We ran r²SCAN on YScS$_3$ (Pnma) and found that its heat capacity at 50 K and constant volume is 23.0 J/(mol K), its heat capacity at 100 K and constant volume is 64.0 J/(mol K), its heat capacity at 200 K and constant volume is 102.0 J/(mol K), its heat capacity at 298 K and constant volume is 113.5 J/(mol K), its heat capacity at 600 K and constant volume is 122.0 J/(mol K) and its heat capacity at 1000 K and constant volume is 123.5 J/(mol K). When α-RbN3 (I4/mcm) is calculated with r²SCAN, the heat capacity at 50 K and constant volume is 32.4 J/(mol K), the heat capacity at 100 K and constant volume is 53.6 J/(mol K), the heat capacity at 200 K and constant volume is 66.0 J/(mol K), the heat capacity at 298 K and constant volume is 72.8 J/(mol K), the heat capacity at 600 K and constant volume is 84.8 J/(mol K) and the heat capacity at 1000 K and constant volume is 92.0 J/(mol K). We ran r²SCAN on BaPtGeO6 (P312) and found that its heat capacity at 50 K and constant volume is 36.0 J/(mol K), its heat capacity at 100 K and constant volume is 76.5 J/(mol K), its heat capacity at 200 K and constant volume is 135.9 J/(mol K), its heat capacity at 298 K and constant volume is 171.0 J/(mol K), its heat capacity at 600 K and constant volume is 207.9 J/(mol K) and its heat capacity at 1000 K and constant volume is 217.8 J/(mol K). We ran r²SCAN on Ba$_3$Ir$_2$H$_{12}$ (P$\bar{3}$m1) and found that its heat capacity at 50 K and constant volume is 78 J/(mol K), its heat capacity at 100 K and constant volume is 114 J/(mol K), its heat capacity at 200 K and constant volume is 158 J/(mol K), its heat capacity at 298 K and constant volume is 202 J/(mol K), its heat capacity at 600 K and constant volume is 301 J/(mol K) and its heat capacity at 1000 K and constant volume is 362 J/(mol K).